According to r2SCAN, TaOs₃Be₈ [P3m1, #156] has a states at the Fermi level per eV per atom of its element (Ta 5d) of 0.29 and a states at the Fermi level per eV per atom of its element (Os 5d) of 0.59.
According to r2SCAN+rVV10 with HSE06 band edges, C2/m SrBi2O4(100) on P42/mnm TiO2(110) has a valence offset (film less substrate) of 0.52 eV and a conduction offset (film less substrate) of 0.67 eV.
According to HSE06, positive charge carriers (holes) in Hf₇ZrO₁₆ [P1̄, #2] has a highest power factor over relaxation time (300 K) of 13 ×10¹⁰ W/(m K² s), a highest power factor over relaxation time (600 K) of 22 ×10¹⁰ W/(m K² s) and a highest power factor over relaxation time (900 K) of 29 ×10¹⁰ W/(m K² s).
According to r2SCAN+rVV10, the tetragonal WSi₂(101)/η′-Cu₆Sn₅(001) interface has a work of separation of 2.20 J/m², a shortest distance across of 2.34 Å and a contact potential of 0.65 eV.
According to HSE06, KBe₂InF₈ [C2/m, #12] has a calculated band gap of 7.34 eV.
According to r2SCAN+U, V4O9 [Cmmm] has an electrons per atom (filled shells, V 3d) of 2.9, a band centre from the valence band top (filled shells, V 3d) of -4.10 eV, an electrons per atom (filled shells, O 2p) of 4.8 and a band centre from the valence band top (filled shells, O 2p) of -3.65 eV.
At the BLYP level, BaZn₂MgSi₂O₈ [P3̄, #147] (remark: doubtful) shows a hole mass (harmonic mean over directions) of 4.068 m_e.
At the HSE06 with spin-orbit coupling where it matters, over all directions level, ferroelectric strontium bismuth tantalate shows a mean electron mass of 0.56 m_e.
According to vdW-DF3-opt2, Sc₄SbTe₃ [I4/mmm, #139] has an energy of formation of -1.14 eV/atom.
According to r2SCAN, EuRh₆Si₄ [P6̄m2, #187] has a mean Bader charge (Eu) of 1.42 e, a mean Bader charge (Rh) of -0.68 e and a mean Bader charge (Si) of 0.66 e.
At the LDA level, ScPd₂Zn [P4/mmm, #123] shows a volume of 14.9 Å³/atom.
According to HISS, Ti₂Rh₄SiGe [Cmmm, #65] (-0.75% biaxial strain in the (001) plane) has a lowest optical phonon at the zone centre (negative if imaginary) of 42.88 cm⁻¹.